Simulation summary

Crystal  Functional  Remark  Result
tetragonal CuMnAs (001)/B1 MgO (100) junction  r2SCAN+rVV10  this method failed a lab check: work of separation  separation work 0.801 J/m^2
fcc Cu (100)/cubic LaTe (100) junction  r2SCAN+rVV10  -  separation work 1.64 J/m^2; minimum interfacial distance 2.67 Å; Φ(Cu) − Φ(LaTe) 1.74 eV
R-3m ScAlCO(01-12) on P63/mmc MoSe2(0001)  r2SCAN+rVV10  -  separation work 0.419 J/m^2; minimum interfacial distance 2.66 Å; interface dipole potential -0.655 eV
tetragonal PdS (001)/tetragonal HgCdTe₂ (001) [zincblende (100)] junction  r2SCAN+rVV10  -  separation work 0.72 J/m^2; minimum interfacial distance 2.39 Å; interface dipole potential 0.91 eV
Bi(0001) on RuB2(110) (ruthenium diboride structure)  r2SCAN+rVV10  -  ideal work of separation (W_sep) 1.09 J/m^2; contact angle (CA) 0 degrees; film–substrate separation 2.33 Å
Pnma Co2Si(100) on Fm-3m Cu(110), fit 3  r2SCAN+rVV10  -  separation work 4.20 J/m^2; minimum interfacial distance 2.33 Å; Φ(Co₂Si) − Φ(Cu) -0.472 eV
rhombohedral Fe₂O₃ (01-12)/trigonal AlPO₄ (10-10) junction, fit 2  r2SCAN+rVV10  -  separation work 1.05 J/m^2; minimum interfacial distance 1.78 Å; interface dipole potential -1.56 eV
Cmcm BaPd(010) on Pnma BeAl2O4(010)  r2SCAN+rVV10  this method failed a lab check: work of separation  separation work 1.43 J/m^2
P213 RhSi(100) on Fd-3m MgCu2(100)  r2SCAN+rVV10  -  separation work 3.35 J/m^2; minimum interfacial distance 2.32 Å; Φ(RhSi) − Φ(MgCu₂) 0.37 eV
tetragonal MoO₂ (100)/TiSi₂ (001) [Fddd] junction  r2SCAN+rVV10  -  separation work 2.42 J/m^2; minimum interfacial distance 1.69 Å; Φ(MoO₂) − Φ(TiSi₂) 2.53 eV
Pb (001) on top of CaO (001)  r2SCAN+rVV10  this method failed a lab check: a work of adhesion's change between two substrates  ideal work of separation (W_sep) 0.420 J/m^2; work of adhesion (limited to the metal's work of cohesion) 0.420 J/m^2; contact angle (CA) 95.7 degrees
TiO₂ (101) [I4₁/amd]/tetragonal Ba₃SiO₅ (110) junction  r2SCAN+rVV10  -  separation work 1.61 J/m^2; minimum interfacial distance 1.78 Å; interface dipole potential 3.01 eV
hexagonal V₂AlC (10-10)/cubic ZrRu (110) junction  r2SCAN+rVV10  -  separation work 2.79 J/m^2; minimum interfacial distance 2.42 Å; Φ(V₂AlC) − Φ(ZrRu) 0.0822 eV
hexagonal Al₅C₃N (0001)/TiO₂ (110) [P4₂/mnm] junction  r2SCAN+rVV10  -  separation work 0.933 J/m^2; minimum interfacial distance 1.91 Å; interface dipole potential -0.700 eV
Cu (111) on top of TiAl-terminated Ti₃AlC (001)  r2SCAN+rVV10  this method failed its lab check  ideal work of separation (W_sep) 3.10 J/m^2; work of adhesion (limited to the metal's work of cohesion) 3.10 J/m^2; contact angle (CA) 48 degrees
Fm-3m ZrO2(110) on Pnma GdAlO3(100)  r2SCAN+rVV10  -  separation work 2.32 J/m^2; minimum interfacial distance 2.10 Å; interface dipole potential -0.000808 eV